Fr2CuAgSO3 in Cm, #8 was studied in DFT (PBEsol), where its volume of the unit cell (16 atoms) equals 435.5 Å³.
Ge was studied in DFT (PBEsol), where its volume of the unit cell (8 atoms) equals 182.9 Å³.